Calculated properties

BaSiF$_{6}$ [Fm$\bar{3}$m, no. 225], +1.5% biaxial strain parallel to (001) | r2SCAN+D3(BJ) | E(ε) − E(0) 3.418 meV/atom | ⟨σ$_{∥}$⟩ (tension positive) 1.775 GPa